Calculated properties

orthorhombic SrCaAgSi3 [Fmmm, #69]
functional: DFT-r2SCAN
ρλ figure of merit along the worst transport axis: 126 ×10⁻¹⁶ Ω m²